Calculated properties

Pb6Se5Te (space group C2/m, no. 12) / PBEsol / unit-cell volume: 701.8 Å³ / number of atoms in the cell: 24
Zn2SSe (space group P-4m2) / PBE+D4 / unit-cell volume: 84.71 Å³ / number of atoms in the cell: 4
TiWN2 (space group P-3m1, no. 164) / PBE / unit-cell volume (Z = 1): 39.79 Å³ / volume per atom: 9.947 Å³
LaKSi2O6 (space group Fm-3m, no. 225) / HSE06 / unit-cell volume: 389.0 Å³ / number of atoms in the cell: 40
Lu2RaO4 (space group Cmcm, no. 63) / HSE06 / unit-cell volume (Z = 4): 436.0 Å³ / volume per atom: 15.57 Å³
Ta2CSb2 (space group R-3m, no. 166) / r2SCAN+rVV10 / unit-cell volume (hexagonal axes, Z = 3): 294.0 Å³ / volume per atom: 19.60 Å³
AlTlAg2S4 (space group I-4, no. 82) / r²SCAN / unit-cell volume (Z = 2): 373.4 Å³
MgCuP2O7 (space group P2_1/c, no. 14) / r2SCAN+U / unit-cell volume: 473.4 Å³ / number of atoms in the cell: 44
Ca2HoTaO6 (space group P21/c) / r²SCAN / unit-cell volume: 259.6 Å³ / number of atoms in the cell: 20 / volume per atom: 12.98 Å³
ScAgSO5 (space group C2/c, no. 15) / r²SCAN / unit-cell volume (32 atoms): 417.7 Å³
Au3RbS2 (space group P-3m1, no. 164) / PET-MAD-S 1.6+D3(BJ) (machine-learned potential) / unit-cell volume: 158.3 Å³ / number of formula units Z: 1
Al3InSb2As2 (space group Cm, no. 8) / PBEsol / unit-cell volume (16 atoms): 435.7 Å³ / volume per atom: 27.23 Å³
Al3Ga2NP4 (space group Cm, no. 8) / PET-OMAD-S (machine-learned potential) / unit-cell volume: 357.6 Å³ / number of atoms in the cell: 20
OsZnBa2O6 (space group Fm-3m, no. 225) / rev-vdW-DF2 / unit-cell volume (Z = 4): 534.1 Å³ / volume per atom: 13.35 Å³
Hf3Zn2Sn (space group P4/mmm) / LAK / unit-cell volume: 118.9 Å³ / number of formula units Z: 1 / volume per atom: 19.82 Å³
Cs2HgGeSe4 (space group I-42m) / PBEsol / unit-cell volume (Z = 2): 505.2 Å³
SnBa2S4 (space group Ama2, no. 40) / r²SCAN / unit-cell volume: 860.1 Å³ / number of atoms in the cell: 28 / volume per atom: 30.72 Å³
PtTe (space group Cmcm) / HISS+SOC / unit-cell volume (Z = 4): 175.1 Å³
cubic perovskite SnPbO3 (space group Pm-3m, no. 221) / PBEsol / unit-cell volume (Z = 1): 67.68 Å³ / volume per atom: 13.54 Å³
Sr2Cd4AlInSi2 (space group C2) / r2SCAN+SOC / unit-cell volume (20 atoms): 477.0 Å³ / volume per atom: 23.85 Å³
Zr3TiN4 (space group I4/mmm, no. 139) / PBEsol / unit-cell volume (16 atoms): 180.0 Å³
Ir3Mg2Sb (space group P-3m1, no. 164) / optPBE-vdW / unit-cell volume (6 atoms): 95.87 Å³
Ga2InTe2Se (space group Cm, no. 8) / r2SCAN+D3(BJ) / unit-cell volume: 736.1 Å³ / number of formula units Z: 4
NiPd3S8 (space group R-3m, no. 166) / HSE06+D3 / unit-cell volume (hexagonal axes): 680.0 Å³ / number of formula units Z: 3 / volume per atom: 18.89 Å³